Simulation summary

Compound, Space group, System, Theory, Remark, Result
K3As7, "P1, no. 1", -, r²SCAN+rVV10, -, theoretical band gap 1.55 eV
LiTiOF3, "Pna21, no. 33", -, r²SCAN, -, energy of formation -3.45 eV/atom
AlBAs2, "P-4m2, no. 115", +1% strain applied along the [100] axis, PBE+D3(BJ), -, theoretical band gap 0.58 eV
Be4CoS5, "I-4, no. 82", -, r²SCAN, -, density 2.79 g/cm³; energy above competing phases 28 meV/atom; cohesive energy 4.52 eV/atom
InSn2I5, "I4/mcm, no. 140", -, r²SCAN+rVV10, -, volume 36.6 Å³/atom
PZT 50/50 (Pb2ZrTiO6), "P4mm, no. 99", -, HSE06, -, theoretical least direct gap 3.92 eV
brownmillerite Ca2MnGaO5, "Ima2, no. 46", -, r²SCAN, -, net moment 0.44 μB/atom
MoBrF2, "Immm, no. 71", -, r²SCAN+rVV10, -, density 4.39 g/cm³; cohesive energy 4.22 eV/atom
Zr3Sc, "Pm-3m, no. 221", -, r²SCAN, -, theoretical band gap 0.00 eV
2H-silicon, -, "substitutional gallium impurity, with 6.25% gallium", GGA-PBEsol, doubtful, mean distance from the doped site to its 4 nearest neighbours 2.405 Å; change in volume per atom 0.956 %
WB2Se2S2, "P3m1, no. 156", -, rev-vdW-DF2, -, theoretical band gap 1.45 eV
AuCd-type MoIr, -, -, revTPSS, doubtful: it includes the strain energy of another functional's geometry, energy of formation -0.33 eV/atom
hexagonal barium hydride, "P63/mmc, no. 194", -, HSE06+D3, -, net moment 0.00 μB/atom
NaFe2OCl5, "P1, no. 1", -, r²SCAN+U, -, net moment 0.00 μB/atom
Li3CrF6, "Pna21, no. 33", -, PBE0, -, volume 10.1 Å³/atom
Co3Se4O10Cl2, "C2/m, no. 12", -, r²SCAN, -, density 4.27 g/cm³; energy above competing phases -9 meV/atom; cohesive energy 3.83 eV/atom
Mg3MoO6, R3, "gap: HSE06, wavelength: 589, thickness: 500", "an independent-particle absorption spectrum (r²SCAN, shifted to HSE06's gap)", -, Abbe number 15.3
Ca6Sn2Ge, "P-62m, no. 189", -, r²SCAN, -, density 3.30 g/cm³; energy above competing phases 34 meV/atom; cohesive energy 3.26 eV/atom
TeSeO4, "Cc, no. 9", -, HSE06, -, theoretical band gap 4.73 eV
CoOs3Al4, "Im-3m, no. 229", -, LDA, -, energy of formation -0.40 eV/atom
Na4Al3Si3O12Cl, P63, -, r²SCAN, -, largest longitudinal piezoelectric stress coefficient 0.17 C/m²; largest longitudinal piezoelectric strain coefficient 2.1 pC/N; largest longitudinal piezoelectric voltage coefficient 52.2 mV m/N; largest piezoelectric shear coefficient 4.5 pC/N; hydrostatic piezoelectric coefficient 1.6 pC/N; largest coupling of a longitudinal thickness vibration 0.7 %
Ba2Ag2I, "R-3m, no. 166", -, r²SCAN+rVV10, -, share of sunlight that a flat surface absorbs 57 %; plasmonic quality −ε1/ε2 at 1550 nm 0.00; reflectance at 1550 nm 46 %; contrast of the reflectance between polarisations at 1550 nm 22 points
Tl2Pd5Te2Se4, C2/m, -, r²SCAN, -, volume 22.7 Å³/atom
K5Mo11O31, "P2, no. 3", -, r²SCAN+U, -, density 4.71 g/cm³; energy above competing phases 55 meV/atom; states at Fermi level 0.04 per eV per atom
hafnium ditelluride (HfTe2), "P-3m1, no. 164", "freestanding sheet, 1-layer-thick film", PBE+D3(BJ), -, cleavage energy 0.52 J/m2
Rh2CuZn4Sn, R3m, -, r²SCAN, -, density 9.47 g/cm³; cohesive energy 3.25 eV/atom; states at Fermi level 0.26 per eV per atom
Eu2GeS4, "P21, no. 4", -, r²SCAN, -, shear modulus 13 GPa; Young's modulus 33 GPa
CaPb, "P4/mmm, no. 123", -, PET-OMAD-S (machine-learned potential), -, bulk modulus 31 GPa
Ga2AlSbAs2, "I-4m2, no. 119", -, GGA-PBEsol, -, theoretical smallest direct gap 0.260 eV
Cr2SiO4, C2/c, -, r²SCAN+U, -, density 4.10 g/cm³; energy above competing phases 290 meV/atom
full-Heusler Cu2MnIn, -, transition: Curie, PBE force theorem, -, Curie-Weiss temperature by the force theorem 713 K; magnon bandwidth by the force theorem 127 meV; spin-wave stiffness by the force theorem 202 meV Å²
Mn3SiO8, P2, -, r²SCAN+U, -, largest atomic moment 2.55 μB; magnetisation 0.00 T; lead of parallel spins over the best other order -18 meV per magnetic atom